Pd2TeSe3 (Pc, monoclinic), -1.5% biaxial strain parallel to (010) by rev-vdW-DF2 -> d_max from Te to its first coordination shell 2.728 Å, (010) out-of-plane strain 2.028 %